First-principles data

Compound  Symmetry  Functional  Energy above the hull (EAH) [meV/atom]  Cohesive energy of the solid [eV atom⁻¹]  Mass density [g/cc]
SiAsSe3  R-3  r2SCAN+rVV10  66  3.48  4.37